Simulation summary

When MgAg5In2 (I4/mmm) is calculated with r²SCAN, the unit cell volume (Z = 2) is 298.4 Å³ and the volume per atom is 18.65 Å³. We ran GGA-PBEsol on ScInAl2N4 (Aem2) and found that its unit cell volume is 398.9 Å³ and its number of atoms in the cell is 32. We ran GGA-PBEsol on BeHgZn3S5 (R3m) and found that its unit cell volume (hexagonal axes, Z = 3) is 578.9 Å³. When CaSi2 (P4332) is calculated with GGA-PBEsol, the unit cell volume is 252.4 Å³ and the number of formula units Z is 4. We ran mBEEF on TiSi3C4 (R3m) and found that its unit cell volume (hexagonal axes) is 261.9 Å³, its number of formula units Z is 3 and its volume per atom is 10.91 Å³. When Ni2Ga2Ge (C2/m) is calculated with SOGGA, the unit cell volume is 134.8 Å³, the number of atoms in the cell is 10 and the volume per atom is 13.48 Å³. When MgPd3O6 (Cmmm) is calculated with HSE, the unit cell volume is 215.4 Å³, the number of formula units Z is 2 and the volume per atom is 10.77 Å³. When zincblende AlP is calculated with GGA-PBE, the unit cell volume is 166.9 Å³, the number of atoms in the cell is 8 and the volume per atom is 20.86 Å³. We ran AM05 on cubic Laves phase GdAl2 and found that its unit cell volume (24 atoms) is 480.7 Å³. We ran r²SCAN on CdAlSbTe (R3m) and found that its unit cell volume (hexagonal axes, 12 atoms) is 385.1 Å³. When CaF2 (Fm-3m) is calculated with PET-OMAD-S (machine-learned potential), the unit cell volume is 159.1 Å³, the number of atoms in the cell is 12 and the volume per atom is 13.26 Å³. We ran MS0 on BaAs2 (P21/m) and found that its unit cell volume is 176.8 Å³ and its number of formula units Z is 2. We ran GGA-PBEsol on Hf3Sc3Ru4Ir2 (P4/mmm) and found that its unit cell volume is 195.9 Å³ and its number of atoms in the cell is 12. We ran rev-vdW-DF2 on MnTiS2Br2 (Pmm2) and found that its unit cell volume (6 atoms) is 131.1 Å³ and its volume per atom is 21.86 Å³. We ran r²SCAN on TaMnPt2 (Pmmm) and found that its unit cell volume (4 atoms) is 61.72 Å³. When Nb2MoAl (Fm-3m) is calculated with HSE, the unit cell volume (16 atoms) is 265.8 Å³. When Cu6TaNbSe8 (F-43m) is calculated with r²SCAN, the unit cell volume is 1454 Å³ and the number of atoms in the cell is 64. We ran PET-OMat-S (machine-learned potential) on L10-ordered FeAu and found that its unit cell volume (Z = 1) is 30.33 Å³. We ran r²SCAN on Li2HgO2 (I4/mmm) and found that its unit cell volume is 139.7 Å³ and its number of formula units Z is 2. When Y3ScAl4 (Im-3m) is calculated with GGA-PBEsol, the unit cell volume (Z = 2) is 347.2 Å³ and the volume per atom is 21.70 Å³. When CsVP2S7 (C2) is calculated with HSE, the unit cell volume (22 atoms) is 591.9 Å³ and the volume per atom is 26.90 Å³. We ran MACE-MPA-0+D3(BJ) (machine-learned potential) on Rb2ThAu2S4 (C2/m) and found that its unit cell volume (Z = 2) is 460.9 Å³. When Sc2NiZn (P4/mmm) is calculated with r²SCAN, the unit cell volume is 68.07 Å³, the number of atoms in the cell is 4 and the volume per atom is 17.02 Å³. When Ga8AsP3Sb4 (C2) is calculated with r²SCAN, the unit cell volume is 784.4 Å³ and the number of formula units Z is 2.